Simulation summary

Crystal & Symmetry & Theory & Result \\
\hline
C₈H₇IO & Cc, no. 9 & r2SCAN+rVV10 & volume of the unit cell 757.5 Å³; number of formula units Z 4; volume per atom 11.14 Å³ \\
L12 ZrRh₃ & - & DFT (LDA) & cell volume (4 atoms) 58.24 Å³ \\
Mn3CrS4 & C2/c & DFT-r2SCAN & unit-cell volume (Z = 4) 537.6 Å³; volume per atom 16.80 Å³ \\
rhodium selenide (RhSe) & R3m, no. 160 & DFT-r2SCAN & volume of the conventional unit cell (hexagonal axes, 18 atoms) 322.4 Å³ \\
ThFePb intermetallic & P-62m, no. 189 & DFT-PBEsol & volume of the unit cell 192.6 Å³; number of formula units Z 3 \\
Pr₂O₂S & P-3m1, no. 164 & DFT-r2SCAN & cell volume (5 atoms) 92.73 Å³ \\
Sr3CoN3 & Cmcm & MACE-MPA-0 (machine-learned potential) & conventional cell volume (28 atoms) 499.3 Å³ \\
ZrNb₂Ti₃Ge₂Si & Amm2, no. 38 & DFT-r2SCAN & cell volume 301.6 Å³; number of atoms in the cell 18; volume per atom 16.75 Å³ \\
IrC₃O₃Cl & Pma2, no. 28 & rev-vdW-DF2 & cell volume V 279.2 Å³; number of atoms in the cell 16; volume per atom 17.45 Å³ \\
alpha-NaN₃ & - & vdW-DF3-opt1 & unit cell volume 109.7 Å³; number of atoms in the cell 8 \\
zincblende MgS & - & r2SCAN+rVV10 & cell volume (Z = 4) 180.1 Å³; volume per atom 22.51 Å³ \\
ZrTiAgAu intermetallic & P4mm, no. 99 & DFT-r2SCAN & conventional cell volume 74.16 Å³; number of atoms in the cell 4; volume per atom 18.54 Å³ \\
Pb2Ge2STe3 & R3m & DFT-HSE06 & unit-cell volume (hexagonal axes, 24 atoms) 702.5 Å³ \\
C₁₈H₃₂CuN₂O₁₆ & P-1, no. 2 & r2SCAN+rVV10 & unit-cell volume (69 atoms) 576.8 Å³ \\
barium platinum phosphide (BaPtP₂) & P2/m, no. 10 & BEEF-vdW & unit cell volume 95.72 Å³; number of atoms in the cell 4; volume per atom 23.93 Å³ \\
T-YNbO₄ & - & DFT-HSE06 & cell volume 294.9 Å³; number of formula units Z 4; volume per atom 12.29 Å³ \\